When NaHCl2 (Pnnm) (+4.5% [010] uniaxial strain, lateral dimensions fixed) is calculated with HSE06 hybrid DFT, the nearest-neighbor distance averaged over all atoms is 1.882 Å, the distance from chlorine to the closest atom in its first coordination shell is 1.552 Å and the maximum first-shell Cl–neighbour separation r_max is 1.552 Å. When CaYAgTe3 (Pnma) is calculated with r²SCAN+rVV10, the rms displacement of Ag along the a axis at 298 K is 0.142 Å, the u_rms(Ag) along b at 298 K is 0.130 Å, the u_rms of Ag along c at 298 K is 0.133 Å, the rms displacement of Ca along the a axis at 298 K is 0.120 Å, the u_rms(Ca) along b at 298 K is 0.107 Å and the u_rms of Ca along c at 298 K is 0.146 Å. We ran r2SCAN meta-GGA on a Sr-122(101) slab (I4/mmm) (outermost layer a half layer of Sr, subsurface Fe) and found that its magnetic moment within the atomic spheres of the uppermost Fe atoms is 2.78 μ_B. When GaTe (C2/m) is measured, the surface ionisation energy is 4.95 eV. When a h-gallium telluride(0001) slab is calculated with r²SCAN+rVV10, the VBM depth below vacuum is 5.15 eV. We ran r²SCAN+rVV10 on Rb2TlPuSe4 (P2/m) and found that its intraband plasma frequency is 1.36 eV, its RMS Fermi velocity is 2.71 ×10⁵ m/s, its ρλ is 82.3 ×10⁻¹⁶ Ω m², its lowest plasma frequency ωp is 0.46 eV, its Drude plasma energy (maximum over directions) is 1.83 eV and its ρλ product along the best axis is 46.2 ×10⁻¹⁶ Ω m². When BaSrAl2 (Amm2) is calculated with r2SCAN meta-GGA, the ε′(633 nm) is 0.08 and the optical dielectric constant (imaginary part, 633 nm) is 10. We ran r2SCAN meta-GGA on Sc2MgGaN (P4/mmm) and found that its elastic stiffness C11 is 245 GPa, its elastic stiffness C12 is 49.3 GPa, its elastic stiffness C13 is 52.3 GPa, its elastic stiffness C33 is 190 GPa, its elastic stiffness C44 is 96.3 GPa and its elastic stiffness C66 is 94.7 GPa. When Ni(UO2)2(PO4)2·12H2O (P-1) is calculated with r²SCAN+U+rVV10, the average Bader charge of Ni is 1.42 e, the average Bader charge of U is 3.11 e, the average Bader charge of H is 0.64 e, the average Bader charge of P is 3.88 e and the average Bader charge of O is -1.28 e.